ordered Cd0.5Zn0.5Te (space group P3m1), holes by r2SCAN with spin–orbit coupling → Seebeck coefficient at 300 K (doping 1e+18 per cm³) 374 μV/K, Seebeck coefficient at 300 K (doping 1e+19 per cm³) 193 μV/K, Seebeck coefficient at 300 K (doping 1e+20 per cm³) 87 μV/K, Seebeck coefficient at 300 K (doping 1e+21 per cm³) 28 μV/K
C4Ga4Hf (space group P-3m1) by r²SCAN → net moment 0.00 μB/atom
NaTbSnCl6 (space group P-31c) by r2SCAN+rVV10 → mean electron mass 1.30 m_e
Ge3Ta4V (space group I4/mcm) by r²SCAN → states at the Fermi level per eV per atom of its element (Ta 5d) 0.47, states at the Fermi level per eV per atom of its element (V 3d) 0.46, states at the Fermi level per eV per atom of its element (Ge 4s) 0.008, states at the Fermi level per eV per atom of its element (Ge 4p) 0.084
CuSe8Ti4 (space group F-43m) by r²SCAN → plasma frequency 1.84 eV, rms Fermi velocity 2.26 ×10⁵ m/s, resistivity times mean free path 35.3 ×10⁻¹⁶ Ω m², spin polarisation of current 47 %
BaGa2SiS6 (space group P1) by r2SCAN+rVV10 → largest acousto-optic figure of merit for longitudinal sound 22.08 10⁻¹⁵ s³/kg, largest Brillouin figure n⁷p²/ρv 831.1 10⁻⁹ m² s/kg, change of the mean refractive index with pressure 22.68 10⁻³ per GPa, largest stress-optic coefficient 22.4 per TPa
Ag3ScZn2 (space group P63/mmc) by r²SCAN → permittivity at 633 nm (ε1) -9.9, permittivity at 633 nm (ε2) 9.6
ordered Hf0.5Ti1.5N (space group Amm2) by r²SCAN → mean Bader charge (Hf) 0.75 e, mean Bader charge (Ti) 1.10 e, mean Bader charge (N) -2.03 e
AmNpO6Ra2 (space group Fm-3m) by r2SCAN shifted to the HSE06 gap → refractive index at long wavelengths 2.21, electronic permittivity 4.88, refractive index at 589 nm 2.38, onset of direct absorption at 1 per μm 2.61 eV, calculated onset above band gap 0.15 eV, onset of direct absorption at 10 per μm 2.87 eV
InAsP (93.75% P)/AlAsSb (62.5% Sb) interface grown on GaSb(001) by HSE06 with spin–orbit coupling → electron barrier from the first layer into the second 0.705 eV, hole barrier from the first layer into the second -0.279 eV, calculated first layer's gap 0.901 eV, calculated second layer's gap 1.326 eV
Cu3Mg (space group P63/mmc) by r²SCAN → elastic constant (C11) 156 GPa, elastic constant (C12) 90.3 GPa, elastic constant (C13) 66.0 GPa, elastic constant (C33) 218 GPa, elastic constant (C44) 31.3 GPa
FrYSiS4 (space group P212121) by r2SCAN+rVV10 → mean Bader basin volume (Fr) 42.4 Å³, mean Bader basin volume (Y) 14.7 Å³, mean Bader basin volume (Si) 5.4 Å³, mean Bader basin volume (S) 31.6 Å³